DFT results

Compound; Symmetry; System; Theory; Result
SnZn2GeP4; I-4, #82; Zn antisite on the Ge site (Zn_{Ge}); the study of a defect in DD-RSH-CAM (with r2SCAN's lattice and size correction); "defect's acceptor level by DD-RSH-CAM, above the valence-band top 0.37 eV; defect's deepest level by DD-RSH-CAM, from the nearer band edge 0.65 eV"
NbTaAs2O10; Amm2, #38; -; GGA-PBEsol; "transverse speed of sound in a polycrystal 2.573 km/s; elastic Debye temperature 351.3 K"